With r²SCAN, we obtain for the BeTe (001)/LaCu2 interface an interfacial energy γ of -1.43 J m-2.
With r²SCAN, we obtain for HfGe2 on CdTe(110) an interfacial energy γ of 0.57 J m-2.
With r²SCAN, we obtain for the Si (111)/Y3Si5 interface, with interfacial Se an interfacial energy γ of 0.18 J m-2.
With r²SCAN, we obtain for the 4H-SiC (0001)/YGa2 interface an interfacial energy γ of 1.71 J m-2.
Calculations on the Si (001)/CaAg interface with r²SCAN yield an interfacial energy γ of -0.02 J m-2.
Calculations on HfN on GaN(0001) with r²SCAN yield an interfacial energy γ of 0.03 J m-2.
Calculations on the GaAs (110)/Ru2B3 interface with r²SCAN yield an interfacial energy γ of 1.14 J m-2.
With r²SCAN, we obtain for MoSi2 on Si(001), with segregated Bi an interfacial energy γ of 1.85 J m-2.
With r²SCAN, we obtain for the 3C-SiC (110)/AuGa2 interface an interfacial energy γ of 1.82 J m-2.
Calculations on Ta5B6 on Ga2AsP(001) with r²SCAN yield an interfacial energy γ of 1.67 J m-2.
With r²SCAN, we obtain for the SiGe (001)/YC2 interface an interfacial energy γ of -0.16 J m-2.
With r²SCAN, we obtain for the Si (111)/TiSi2 interface, with interfacial Zn an interfacial energy γ of 1.31 J m-2.
With r²SCAN, we obtain for the Si (001)/Hf2Si interface, with interfacial Te an interfacial energy γ of 1.14 J m-2.
Calculations on TiPt8 on AlGaAs2(001) with r²SCAN yield an interfacial energy γ of -0.28 J m-2.
With r²SCAN, we obtain for the InAlAs2 (110)/Li interface an interfacial energy γ of -3.33 J m-2.
Calculations on the CdS (000-1)/MoSi2 interface with r²SCAN yield an interfacial energy γ of 1.57 J m-2.
Calculations on the Ge (111)/NbO interface with r²SCAN yield an interfacial energy γ of 0.24 J m-2.
With r²SCAN, we obtain for the ZnS (110)/Pt interface an interfacial energy γ of 1.00 J m-2.
Calculations on the AlN (000-1)/Sc5Sn3 interface with r²SCAN yield an interfacial energy γ of 1.63 J m-2.
With r²SCAN, we obtain for HfSi2 on Si(001), with segregated Sc an interfacial energy γ of 0.58 J m-2.